crystal & space group & method & m$_e$* [mₑ] \\
\hline
KGeP & P63mc & DFT (PBEsol) & 0.29 \\